Computed values

Q: What does r2SCAN+rVV10 shifted to the HSE06 gap give for NaTlNpBr6 (No. 163)?
A: The calculated offset of the absorption onset above the band gap is 0.19 eV, the E_onset (direct absorption, α = 10/μm) is 4.29 eV, the absorption coefficient at 589 nm from direct transitions is 0.00 per μm and the ideal solar cell efficiency for a 0.5 μm thick absorber with direct absorption only is 11.7 %.

Task: estimate the r2SCAN, against HSE06's band edges result for a C interstitial defect in CdZn3S4 (No. 215).
Answer: EC − ED 1.56 eV, defect acceptor level above the valence band edge 2.31 eV and depth of the defect's deepest level from the nearer band edge 1.38 eV

Q: What does HSE06 give for Zn2HfO4(201) surface (No. 12) (O termination above Zn, from the bulk band edges)?
A: The VBM depth below vacuum is 7.3 eV.

Task: estimate the r²SCAN result for YAuIn(10-10) surface (No. 189) (half a plane of YAuIn termination above In).
Answer: E_surf 1.3 J/m²